PBEsol predicts that Pt3HfMg2 in P-3m1, no. 164 has a unit cell volume of 197.2 Å³, a number of formula units Z of 2 and a volume per atom of 16.43 Å³.